Calculated properties

Task: estimate the r²SCAN+rVV10 result for the orthorhombic AlO2H(100)/zinc-blende ZnTe(100) interface.
Answer: work of separation (WoS) 0.503 J/m2, shortest interatomic distance across the interface 2.10 angstrom and interfacial dipole shift -0.972 eV